At the DFT (r2SCAN) level, Sr$_{2}$Ir$_{3}$PdGa$_{4}$ [P$\bar{4}$m2] shows a spectral width of the indefinite-permittivity range of 0.00 eV and an average interband ε₂ between 800 and 2500 nm of 41.

At the DFT (r2SCAN) level, Ti$_{3}$Rh$_{2}$Zn$_{3}$ [P$\bar{6}$2m] shows a spectral width of the indefinite-permittivity range of 0.00 eV and an average interband ε₂ between 800 and 2500 nm of 50.